Simulation summary

Mo3S5Se (No. 33) was studied in HSE06+D3, where its conventional cell volume (36 atoms) equals 613.1 Å³.

Within r2SCAN, Na3Hg2 (P42/mnm) is found to have a cell volume (20 atoms) of 541.4 Å³ and a volume per atom of 27.07 Å³.

As2Ga4NP (No. 160) was studied in GFN1-xTB (tight binding), where its cell volume (hexagonal axes) equals 500.6 Å³, its number of atoms in the cell equals 24 and its volume per atom equals 20.86 Å³.

ordered Mg0.25Zn0.75O (No. 156) was studied in SevenNet-l3i5 (machine-learned potential), where its volume of the conventional unit cell (16 atoms) equals 197.9 Å³.

Al2GaN3 (No. 139) was studied in PBE, where its unit cell volume (12 atoms) equals 106.5 Å³.

ClNTh (No. 129) was studied in HSE06, where its unit cell volume (Z = 2) equals 116.2 Å³ and its volume per atom equals 19.37 Å³.

MgHg2STe2 (P3m1) was studied in r2SCAN, where its unit cell volume (6 atoms) equals 188.8 Å³.

Within r2SCAN+rVV10, BCo2 (No. 140) is found to have a unit cell volume (Z = 4) of 102.5 Å³.

Within PBE, AsCsMn2S (No. 63) is found to have a unit-cell volume (20 atoms) of 494.6 Å³ and a volume per atom of 24.73 Å³.

Within PET-OMat-S (machine-learned potential), ZnAl4Sb4S (R3m) is found to have a conventional cell volume (hexagonal axes, 30 atoms) of 853.5 Å³.

BaCs2O2 (No. 60) was studied in r2SCAN+rVV10, where its cell volume (Z = 4) equals 550.0 Å³ and its volume per atom equals 27.50 Å³.

Within r2SCAN+rVV10, Mg3O6Te (No. 148) is found to have a unit cell volume (hexagonal axes) of 655.8 Å³ and a number of atoms in the cell of 60.

H3ILi4 (No. 221) was studied in PBEsol, where its cell volume V equals 124.1 Å³ and its number of formula units Z equals 1.

Tm2GaSiSe4 (P-3m1) was studied in r2SCAN, where its unit cell volume (Z = 2) equals 426.4 Å³ and its volume per atom equals 26.65 Å³.

Within r2SCAN+U, O7Sc2Ti2 (No. 227) is found to have a cell volume of 943.4 Å³, a number of formula units Z of 8 and a volume per atom of 10.72 Å³.

Within r2SCAN+U, NiMn2Cl6 (P2/m) is found to have a conventional cell volume (Z = 2) of 389.7 Å³ and a volume per atom of 21.65 Å³.

MgSbTl (No. 62) was studied in r2SCAN+rVV10, where its unit cell volume (Z = 4) equals 338.9 Å³.

Within PBE, ordered Cd0.5Hg0.5Se (No. 115) is found to have a cell volume V of 120.9 Å³ and a number of atoms in the cell of 4.

Within PBE, Sb4Te2U3 (No. 71) is found to have a unit cell volume (Z = 2) of 531.2 Å³.

Within r2SCAN, Al3AsSb2 (Imm2) is found to have a unit cell volume (Z = 2) of 326.0 Å³ and a volume per atom of 27.17 Å³.

Within WC, As2Ga2InP (No. 156) is found to have a unit-cell volume of 144.7 Å³ and a number of formula units Z of 1.

Sc3NiZn2 (P4/mmm) was studied in SevenNet-l3i5 (machine-learned potential), where its unit-cell volume equals 106.7 Å³, its number of atoms in the cell equals 6 and its volume per atom equals 17.79 Å³.

Within SevenNet-l3i5 (machine-learned potential), Cd4MnRh2 (No. 123) is found to have a conventional cell volume of 133.6 Å³, a number of formula units Z of 1 and a volume per atom of 19.09 Å³.

Within MACE-MPA-0 (machine-learned potential), SSc4 (No. 166) is found to have a volume of the conventional unit cell (hexagonal axes) of 338.6 Å³ and a number of formula units Z of 3.

Within r2SCAN+rVV10, MgRu3Sb3 (No. 169) is found to have a volume of the unit cell of 775.7 Å³ and a number of atoms in the cell of 42.

Within PBE, LiSc2GeSi (Cmmm) is found to have a volume of the unit cell of 369.0 Å³ and a number of formula units Z of 4.

Co13Cu3 (No. 38) was studied in r2SCAN, where its unit-cell volume (32 atoms) equals 347.2 Å³.

ordered Hf0.5Ti0.5N (No. 187) was studied in CHGNet 0.3.0 (machine-learned potential), where its unit cell volume equals 42.86 Å³ and its number of atoms in the cell equals 4.

Within r2SCAN, LuO6SbSn (No. 149) is found to have a cell volume of 114.4 Å³, a number of atoms in the cell of 9 and a volume per atom of 12.71 Å³.

1T-NbTe2 (No. 164) was studied in LDA, where its unit cell volume equals 74.57 Å³, its number of formula units Z equals 1 and its volume per atom equals 24.86 Å³.

Within vdW-DF3-opt2, HgS3Zn2 (No. 44) is found to have a cell volume of 257.4 Å³ and a number of atoms in the cell of 12.

ClI7Li8 (No. 225) was studied in r2SCAN, where its unit-cell volume equals 1650 Å³ and its number of formula units Z equals 4.